BEEF-vdW run on NaCuAgPS₄ (space group No. 82) finished: cell volume (16 atoms) = 341.7 Å³